Calculated properties

With DFT-LDA, we obtain for neutral antisite Ir on the Ni sublattice in orthorhombic IrNiCu<sub>2</sub>Al<sub>4</sub> (Cmm2) (supercell size: 32 atoms) an electronic density of states near the Fermi level (within about 0.4 eV) of 0.245 states/eV per atom.